cubic ScSb(100) contact to cubic SrO(100)
functional: r2SCAN+rVV10 with HSE06 band edges
remark: this method failed a lab check: a barrier's change between two metals on one substrate
n-type Schottky barrier height: 2.14 eV
p-type Schottky barrier height: 2.64 eV